Simulation summary

CaGe2 (space group No. 164) was studied in PET-OMat-S (machine-learned potential), where its unit cell volume equals 70.97 Å³ and its number of atoms in the cell equals 3.
Within GGA-PBEsol, NiLiSb (space group No. 194) is found to have a volume of the unit cell of 202.8 Å³, a number of formula units Z of 4 and a volume per atom of 16.90 Å³.